Computed values

## V3Ru4Ge in Pmmm, No. 47
r2SCAN results
mass density: 9.75 g/cm³

## melt-quenched amorphous As0.19Sb0.31Se0.5
r²SCAN+rVV10 results
remark: a learned potential made the glass
ρ: 5.06 g/cm³

## disilver trioxide (Ag2O3) in Fdd2, No. 43
r²SCAN+rVV10 results
mass density: 7.16 g/cm³
cohesion energy: 3.07 eV/atom
experimental value: density 7.084 g/cm³

## CoSbF6 in P-1, No. 2
r²SCAN+U+rVV10 results
mass density: 4.66 g/cm³
ΔE vs. competing phases: 34 meV atom⁻¹

## Fe3Ni4 in I4/mmm, No. 139
r2SCAN results
mass density: 8.54 g/cm³
ΔE vs. competing phases: 83 meV atom⁻¹
cohesion energy: 4.67 eV/atom
D(EF): 0.76 per eV per atom

## melt-quenched amorphous Ta0.4Si0.39Y0.12Ti0.09O2.14
a learned potential results
ρ: 4.699 g/cm³
number of atoms per unit volume: 67.060 atoms/nm³
average cation CN: 4.953

## ThCo2Sn2 in P4/nmm, No. 129
r2SCAN results
mass density: 9.78 g/cm³
cohesion energy: 4.61 eV/atom
D(EF): 0.58 per eV per atom

## Li3CaCuTe3 in R3m, No. 160
r²SCAN+rVV10 results
mass density: 4.43 g/cm³
ΔE vs. competing phases: 40 meV atom⁻¹
cohesion energy: 3.46 eV/atom